Calculated properties

With r²SCAN, we obtain for CeB4 (P4/mbm) a calculated energy band gap of 0.00 eV.